DFT results

Formula	Symmetry	Functional	Remark	Result
orthorhombic Cu7PtAu	Imm2	PET-OMAD-S (machine-learned potential)	-	unit cell volume (Z = 2) 224.6 Å³
cubic RhPb2	Fm-3m	WC	-	unit cell volume 285.2 Å³; number of atoms in the cell 12
orthorhombic MgNi3Si2	Imm2	DFT (r2SCAN)	-	unit cell volume 308.6 Å³; number of formula units Z 4
D019 Mg3Cd	-	DFT-PBE	-	unit cell volume 175.4 Å³; number of formula units Z 2
Sc2GaAl3N6	Cm	DFT-PBEsol	-	unit cell volume 283.0 Å³; number of formula units Z 2
tetragonal Y4TiP5	I4/m	DFT-PBEsol	-	unit cell volume (Z = 2) 408.7 Å³
trigonal SrMn2As2	P-3m1	PET-OMat-S (machine-learned potential)	not the ground state	unit cell volume 106.2 Å³; number of atoms in the cell 5
monoclinic CaLa3Ir	P2_1	DFT (r2SCAN)	-	unit cell volume (10 atoms) 348.5 Å³
rhombohedral LiNi2NbO6	R3	DFT (r2SCAN)	-	unit cell volume (hexagonal axes) 295.8 Å³; number of formula units Z 3
Hg6As2BrCl2	P-1	r2SCAN+rVV10	-	unit cell volume 302.4 Å³; number of formula units Z 1
rhombohedral ZnCdSn2O6	R3	PET-MAD-S 1.6+D3(BJ) (machine-learned potential)	-	unit cell volume (hexagonal axes) 360.6 Å³; number of atoms in the cell 30; volume per atom 12.02 Å³
orthorhombic HfSi2O6	C222	DFT-PBE	doubtful	unit cell volume (Z = 2) 315.0 Å³
monoclinic Li2Mg2HfSe5	C2/m	DFT (r2SCAN)	-	unit cell volume (Z = 2) 409.0 Å³; volume per atom 20.45 Å³
cubic La4As3	I-43d	r2SCAN+rVV10	-	unit cell volume 773.6 Å³; number of formula units Z 4
hexagonal Mg2Zn3Sn	P6_3/mmc	DFT (r2SCAN)	-	unit cell volume 231.7 Å³; number of formula units Z 2
cubic Sr2VReS6	Fm-3m	DFT-PBEsol	-	unit cell volume 803.2 Å³; number of formula units Z 4
rhombohedral Mg2NiCu3	R-3m	DFT (r2SCAN)	-	unit cell volume (hexagonal axes) 246.8 Å³; number of atoms in the cell 18
trigonal Cs3Bi2Br9	P-3m1	vdW-DF2	-	unit cell volume (14 atoms) 585.6 Å³
orthorhombic CsRbMn2F10	Pmc2_1	PBE+U	-	unit cell volume 493.9 Å³; number of atoms in the cell 28
tetragonal Eu2Lu4Al5	I4/mmm	DFT (r2SCAN)	-	unit cell volume 525.1 Å³; number of formula units Z 2
orthorhombic Cr2ZrTi2CP4	Imm2	PET-OMat-S (machine-learned potential)	-	unit cell volume (Z = 2) 289.5 Å³
monoclinic Sr2CuF7	C2/c	DFT (r2SCAN)	-	unit cell volume 604.8 Å³; number of formula units Z 4
monoclinic CdP4	P2_1/c	optB86b-vdW	-	unit cell volume (10 atoms) 205.7 Å³
CrFeCoSn	F-43m	DFT (r2SCAN)	doubtful: the cells may be in different spin or electronic states, so their differences needn't come from the stated change	unit cell volume 225.5 Å³; number of formula units Z 4
rhombohedral ordered AuSn0.5Ge0.5	R-3m	DFT (r2SCAN)	-	unit cell volume (hexagonal axes, 12 atoms) 253.4 Å³
Pd5SiP	P4/mmm	DFT (r2SCAN)	-	unit cell volume 101.7 Å³; number of atoms in the cell 7
Ni3Sn	P63/mmc	DFT (LDA)	-	unit cell volume (Z = 2) 96.48 Å³
CuPt-ordered InGaP2	R3m	MACE-MPA-0 (machine-learned potential)	-	unit cell volume (hexagonal axes) 286.6 Å³; number of formula units Z 3; volume per atom 23.88 Å³
AuSb	P21/m	hybrid DFT (HSE06)	-	unit cell volume 89.40 Å³; number of formula units Z 2
MgLaAg2Al	I-4m2	DFT-PBEsol	-	unit cell volume (10 atoms) 220.2 Å³; volume per atom 22.02 Å³
tetragonal ordered Mg0.2Zn0.8S	I-4m2	DFT (r2SCAN)	-	unit cell volume (20 atoms) 403.2 Å³
tetragonal MgZnGeS4	I-4	DFT (r2SCAN)	-	unit cell volume (Z = 2) 305.2 Å³; volume per atom 21.80 Å³